Calculated properties

| Compound | Method | Remark | Result |
|---|---|---|---|
| Pm-3m HoHg (100) on a Pnma Bi2S3 (100) substrate | r2SCAN+rVV10 | this method failed a lab check: work of separation | ideal work of separation 0.61 J m-2 |
| P-6m2 WN (0001) on a R-3 Pd20Te7 (10-11) substrate | r2SCAN+rVV10 | - | ideal work of separation 4.46 J m-2; shortest nearest-neighbor distance across the interface 2.63 Å; V_CPD 0.427 eV |
| I4/mmm Gd2BiO2(101) on Fd-3m Bi2Ru2O7(111) | r2SCAN+rVV10 | - | ideal work of separation 1.94 J m-2; shortest nearest-neighbor distance across the interface 2.21 Å; V_CPD -3.16 eV |
| Pnma Ca3SiO (100) on a F-43m BeS (110) substrate | r2SCAN+rVV10 | - | ideal work of separation 0.56 J m-2; shortest nearest-neighbor distance across the interface 2.78 Å; interface dipole potential -1.44 eV |
| Fm-3m Pd (111) on a P-3m1 Sb2Te (0001) substrate | r2SCAN+rVV10 | - | ideal work of separation 2.21 J m-2; shortest nearest-neighbor distance across the interface 2.46 Å; V_CPD 0.90 eV |
| P4/nmm LaSF (001) on a C2/m Al2O3 (100) substrate | r2SCAN+rVV10 | - | ideal work of separation 0.35 J m-2; shortest nearest-neighbor distance across the interface 2.76 Å; interface dipole potential -0.32 eV |
| P63/mmc Sr (0001) on a Fd-3m HfMo2 (100) substrate | r2SCAN+rVV10 | - | ideal work of separation 2.11 J m-2; shortest nearest-neighbor distance across the interface 3.21 Å; V_CPD -0.998 eV |
| I4/mmm Pt2Si (101) on an I41/a HfGeO4 (001) substrate | r2SCAN+rVV10 | this method failed a lab check: work of separation | ideal work of separation 0.63 J m-2 |
| P63/mmc La (0001) on a R3c LiNbO3 (11-20) substrate | r2SCAN+rVV10 | this method failed a lab check: work of separation | ideal work of separation 2.12 J m-2 |
| Fd-3m C(100) on Fd-3m ZnAl2S4(100) | r2SCAN+rVV10 | - | ideal work of separation 1.88 J m-2; shortest nearest-neighbor distance across the interface 1.90 Å; interface dipole potential -0.307 eV |
| P-6m2 MoC (10-11) on a P4/nmm BiOF (001) substrate | r2SCAN+rVV10 | this method failed a lab check: work of separation | ideal work of separation 1.28 J m-2 |
| Fd-3m TiW (110) [bcc (110)] on an I-42d MgGeP2 (110) substrate | r2SCAN+rVV10 | this method failed a lab check: work of separation | ideal work of separation 3.12 J m-2 |